Calculated properties

MnGeF₆ (space group P2₁/c, #14)
functional: r²SCAN+U
elastic modulus c44: 13.3 GPa
elastic modulus c55: 15.4 GPa
elastic modulus c66: 59.8 GPa
elastic modulus c15: -3.9 GPa
elastic modulus c25: -4.0 GPa
elastic modulus c35: 13.0 GPa